DFT results

Crystal, Symmetry, Theory, Cell volume [Å³], Number of formula units Z
TaAl, P4/nmm, PET-MAD-S 1.6 (machine-learned potential), 68.87, 2